Calculated properties

formula, space group, system, functional, remark, result
zircon (ZrSiO4), -, fluorine substitutional on oxygen complexed with a nitrogen substitutional on oxygen (FO–NO), DFT-r2SCAN, F_O–N_O(+5) may not be converged; the host may rearrange around F_O–N_O(+5), metastable (4+/5+) level relative to the valence band maximum 0.28 eV
Bi2O2Se(100) surface, C2/c, 4.1 Å film, r2SCAN+D4, -, theoretical minimum direct band gap 2.225 eV
NiCoGeO4, Imma, -, r2SCAN+U, -, energy above the convex hull 19 meV/atom; crystallographic density D_x 5.93 g/cm³
HfVBr6, P-31m, -, rVV10, -, average volume per atom 29.7 Å³ per atom
C24H26N4O6S2, P-1, -, r2SCAN+rVV10, -, energy above the convex hull 179 meV/atom; atomisation energy per atom 4.90 eV per atom; crystallographic density D_x 1.54 g/cm³
C4H6O2, Fdd2, at 8 GPa, DFT (LDA), -, theoretical minimum direct band gap 4.602 eV
amorphous 61.4HfO2·32.8SrO·5.8Ta2O5, -, -, r2SCAN+rVV10, a learned potential made the glass, Cahill-Watson-Pohl minimum thermal conductivity at T = 300 K 0.79 W/m-K; high-temperature amorphous limit of thermal conductivity (Cahill–Pohl) 0.86 W/m-K; v_L 4.39 km s⁻¹; shear wave velocity 2.29 km s⁻¹
chalcopyrite LiAlTe2, -, -, Boltzmann equation in r2SCAN+rVV10, -, "off-diagonal fraction κ_OD/κ_L at 300 K (BTE, r2SCAN) 1.51 %; max-to-min anisotropy ratio of the phonon thermal conductivity at 300 K from r²SCAN BTE calculations 1.35; minimum principal component of κ_ph(300 K) from the BTE at the r²SCAN level 5.65 W/m-K; average phonon linewidth-to-frequency ratio at 300 K from the Boltzmann transport equation with r2SCAN 1.03 %; mean κ_lat at T = 300 K obtained by solving the phonon Boltzmann equation with r2SCAN force constants 6.30 W/m-K"